DFT-r2SCAN run on Cu2MgSiTeSe3 in Cm finished: volume of the conventional unit cell (16 atoms) = 372.0 Å³, volume per atom = 23.25 Å³
PBE+U run on rhombohedral Fe₄B₆O₁₅ in R3, no. 146 finished: volume of the conventional unit cell (hexagonal axes, 75 atoms) = 864.0 Å³, volume per atom = 11.52 Å³
SevenNet-0 (machine-learned potential) run on trigonal Pb₃HfZrTiO₉ in P3m1, no. 156 finished: volume of the conventional unit cell = 213.0 Å³, number of atoms in the cell = 15, volume per atom = 14.20 Å³
r2SCANh run on BiNbOF6 in Aem2 finished: volume of the conventional unit cell = 562.7 Å³, number of atoms in the cell = 36, volume per atom = 15.63 Å³
DFT-r2SCAN run on hexagonal LaMgIr₃Si in P6̄m2, no. 187 finished: volume of the conventional unit cell = 105.2 Å³, number of atoms in the cell = 6, volume per atom = 17.53 Å³
DFT-r2SCAN run on K3RhO3 in P-1 finished: volume of the conventional unit cell = 277.8 Å³, number of formula units Z = 2, volume per atom = 19.84 Å³
DFT-r2SCAN run on trigonal TiNb₃V₇Mo in P3m1, no. 156 finished: volume of the conventional unit cell (Z = 1) = 182.5 Å³, volume per atom = 15.21 Å³
DFT-HSE06 run on tetragonal CaCuO₂ in P4/mmm, no. 123 finished: volume of the conventional unit cell (Z = 1) = 47.00 Å³
DFT-PBE run on monoclinic Cu₃O₄ in P2₁/c, no. 14 finished: volume of the conventional unit cell = 153.2 Å³, number of atoms in the cell = 14
DFT-r2SCAN run on rhombohedral InGaAl₂P₄ in R3m, no. 160 finished: volume of the conventional unit cell (hexagonal axes) = 520.0 Å³, number of formula units Z = 3
DFT-r2SCAN run on Sn7GeO16 in Immm finished: volume of the conventional unit cell (48 atoms) = 563.0 Å³
DFT-r2SCAN run on Hf4FeCo in I422 finished: volume of the conventional unit cell = 215.8 Å³, number of formula units Z = 2